Simulation summary

According to PBEsol, quasi-harmonic to first order, Al4Mn3WSi4 (P4/nmm) has a direction-averaged linear CTE at 300 K from PBEsol of 8.3 ppm/K, an average α_L (PBEsol, 300–1000 K) of 9.4 ppm/K, a thermodynamic Gruneisen parameter γ_th from PBEsol at T = 300 K of 1.58 and an α_V B_T (300 K, PBEsol) of 4.38 MPa/K.